Simulation summary

Q: What does r2SCAN meta-GGA give for Ta3AlC2 MAX phase?
A: The S_vib(50 K) is 7.8 J/(mol K), the S_vib(100 K) is 35.4 J/(mol K), the S_vib(200 K) is 90.0 J/(mol K), the S_vib(298 K) is 132.0 J/(mol K), the S_vib(600 K) is 222.6 J/(mol K) and the S_vib(1000 K) is 295.2 J/(mol K).

Q: What does r2SCAN+rVV10 give for Ba8Cu3In4N5 in Immm, no. 71?
A: The energy above the ground-state hull is 4 meV per atom, the cohesive energy is 3.84 eV per atom, the electronic DOS g(E_F) is 0.24 per eV per atom, the unrenormalised electronic heat capacity coefficient is 11.4 mJ/(mol K²) and the D_calc is 6.08 g/cc.
Experimentally, Ba8Cu3In4N5 (Immm) has a density of 5.941 g/cm³ (orthorhombic, single crystal, from X-ray cell).

Task: estimate the r2SCAN meta-GGA result for V2RuN in R3m, no. 160.
Answer: energy above the ground-state hull 58 meV per atom, cohesive energy 5.90 eV per atom, electronic DOS g(E_F) 0.52 per eV per atom, unrenormalised electronic heat capacity coefficient 4.84 mJ/(mol K²) and D_calc 8.11 g/cc

Task: estimate the r2SCAN meta-GGA result for Mg5In4 in I4/mmm, no. 139.
Answer: energy above the ground-state hull 41 meV per atom, cohesive energy 2.11 eV per atom, electronic DOS g(E_F) 0.41 per eV per atom, unrenormalised electronic heat capacity coefficient 8.82 mJ/(mol K²) and D_calc 4.64 g/cc

Q: What does r2SCAN meta-GGA give for ScHfCu2Sn2 in P3m1, no. 156?
A: The energy above the ground-state hull is 14 meV per atom, the cohesive energy is 4.55 eV per atom, the electronic DOS g(E_F) is 0.37 per eV per atom, the unrenormalised electronic heat capacity coefficient is 5.28 mJ/(mol K²), the D_calc is 8.70 g/cc and the ΔE_f with SOC is -0.434 eV per atom.

Task: estimate the r2SCAN meta-GGA result for Sm5Ga3 in I4/mcm, no. 140.
Answer: electronic DOS g(E_F) 0.84 per eV per atom, unrenormalised electronic heat capacity coefficient 15.76 mJ/(mol K²), D_calc 7.34 g/cc and net magnetisation without the 4f contribution 1.07 μB per formula unit

Task: estimate the r2SCAN+U result for Ba3Zr2MoO9 in C2/m.
Answer: S_vib(50 K) 28 J/(mol K), S_vib(100 K) 104 J/(mol K), S_vib(200 K) 249 J/(mol K), S_vib(298 K) 363 J/(mol K), S_vib(600 K) 598 J/(mol K) and S_vib(1000 K) 783 J/(mol K)

Q: What does r2SCAN+rVV10 give for TlAuCl4 (thallium tetrachloroaurate) in C2/c, no. 15?
A: The Cv (T = 50 K) is 69.6 J/(mol K), the Cv (T = 100 K) is 103.8 J/(mol K), the Cv (T = 200 K) is 132.0 J/(mol K), the Cv (T = 298 K) is 140.4 J/(mol K), the Cv (T = 600 K) is 147.0 J/(mol K) and the Cv (T = 1000 K) is 148.8 J/(mol K).

Q: What does PBEsol+DMFT give for TaMoSi2C4 in P3m1 (P3m1 order with 40% unlike pairs)?
A: The electronic specific-heat coefficient γ is 9.040 mJ/(mol K²).

Task: estimate the r2SCAN meta-GGA result for LiCaGe2 in Pnma, no. 62.
Answer: energy above the ground-state hull 0.0 meV per atom, cohesive energy 3.43 eV per atom, electronic DOS g(E_F) 0.33 per eV per atom, unrenormalised electronic heat capacity coefficient 3.12 mJ/(mol K²) and D_calc 3.80 g/cc

Q: What does r2SCAN meta-GGA give for Zn3B7O13F boracite?
A: The Cv (T = 50 K) is 29 J/(mol K), the Cv (T = 100 K) is 101 J/(mol K), the Cv (T = 200 K) is 226 J/(mol K), the Cv (T = 298 K) is 322 J/(mol K), the Cv (T = 600 K) is 485 J/(mol K) and the Cv (T = 1000 K) is 550 J/(mol K).

Q: What does PBEsol+DMFT give for Ti2Cd in I4/mmm, no. 139?
A: The electronic specific-heat coefficient γ is 6.255 mJ/(mol K²).

Q: What does r2SCAN meta-GGA give for YMgGe in Pnma?
A: The energy above the ground-state hull is 50 meV per atom, the cohesive energy is 3.94 eV per atom, the electronic DOS g(E_F) is 0.45 per eV per atom, the unrenormalised electronic heat capacity coefficient is 3.18 mJ/(mol K²) and the D_calc is 4.67 g/cc.

Task: estimate the r2SCAN meta-GGA result for CaPdAu3 in Cmcm, no. 63.
Answer: energy above the ground-state hull 37 meV per atom, cohesive energy 3.81 eV per atom, electronic DOS g(E_F) 0.34 per eV per atom, unrenormalised electronic heat capacity coefficient 4.05 mJ/(mol K²), D_calc 12.16 g/cc and ΔE_f with SOC -0.522 eV per atom

Q: What does PBEsol+DMFT give for CoNi2Sn in P4/mmm, no. 123?
A: The electronic specific-heat coefficient γ is 36.524 mJ/(mol K²).

Task: estimate the r2SCAN+U result for MgIn2VF6 in Fm-3m, no. 225.
Answer: Cv (T = 50 K) 74 J/(mol K), Cv (T = 100 K) 139 J/(mol K), Cv (T = 200 K) 201 J/(mol K), Cv (T = 298 K) 224 J/(mol K), Cv (T = 600 K) 243 J/(mol K) and Cv (T = 1000 K) 247 J/(mol K)

Task: estimate the PBEsol+DMFT result for PdPbI6 in R-3m (+1.5% biaxial strain in the (0001) plane).
Answer: electronic specific-heat coefficient γ 6.112 mJ/(mol K²)

Q: What does r2SCAN meta-GGA give for MgTi4Ir5 in P4/mmm, no. 123?
A: The energy above the ground-state hull is 31 meV per atom, the cohesive energy is 6.49 eV per atom, the electronic DOS g(E_F) is 0.58 per eV per atom, the unrenormalised electronic heat capacity coefficient is 13.7 mJ/(mol K²), the D_calc is 13.1 g/cc and the ΔE_f with SOC is -0.876 eV per atom.

Task: estimate the r2SCAN meta-GGA result for Ba2Mg5Ag5 in Pmmm, no. 47.
Answer: energy above the ground-state hull 32 meV per atom, cohesive energy 2.44 eV per atom, electronic DOS g(E_F) 0.46 per eV per atom, unrenormalised electronic heat capacity coefficient 13.1 mJ/(mol K²) and D_calc 5.20 g/cc

Q: What does r2SCAN meta-GGA give for CePdH4 in Cmcm, no. 63?
A: The energy above the ground-state hull is 0.0 meV per atom, the cohesive energy is 3.43 eV per atom, the electronic DOS g(E_F) is 0.17 per eV per atom, the unrenormalised electronic heat capacity coefficient is 2.40 mJ/(mol K²) and the D_calc is 6.72 g/cc.

Q: What does PBEsol+DMFT give for ZrTiPd2Si2 in P-4m2 (P-4m2 order with 67% unlike pairs)?
A: The electronic specific-heat coefficient γ is 9.354 mJ/(mol K²).

Q: What does r2SCAN meta-GGA give for LaGdAu2Ge2 in P3m1, no. 156?
A: The energy above the ground-state hull is 0.0 meV per atom, the cohesive energy is 4.69 eV per atom, the electronic DOS g(E_F) is 0.16 per eV per atom, the unrenormalised electronic heat capacity coefficient is 2.22 mJ/(mol K²), the D_calc is 10.2 g/cc and the ΔE_f with SOC is -0.954 eV per atom.

Q: What does r2SCAN meta-GGA give for cubic antiperovskite Mg3NSb?
A: The average linear thermal expansion coefficient at 300 K is 13.37 10⁻⁶/K, the heat-capacity-weighted average of the mode Grüneisen parameters at 300 K is 1.605, the heat capacity at constant pressure (300 K) is 109.85 J/(mol K) and the third-law entropy at 298.15 K is 122.55 J/(mol K).

Task: estimate the PET-OMAD-S (machine-learned potential) result for AuCoO2 in R-3m.
Answer: minimum optical phonon frequency ω_min at the Γ point (imaginary modes negative) 113.6 cm-1, average linear thermal expansion coefficient at 300 K 7.338 10⁻⁶/K, CTE perpendicular to c at 300 K 6.748 10⁻⁶/K, linear expansion coefficient α_∥c at 300 K 8.520 10⁻⁶/K, heat-capacity-weighted average of the mode Grüneisen parameters at 300 K 1.530 and heat capacity at constant pressure (300 K) 75.56 J/(mol K)